Calculated properties

We ran r²SCAN+rVV10 on anti-CdCl2-type diyttrium carbide and found that its density ρ is 4.58 g/cm3, its formation energy ΔEcp relative to the most competing phases is -66 meV per atom, its E_coh is 5.89 eV per atom and its density of states at the Fermi level is 0.41 per eV per atom.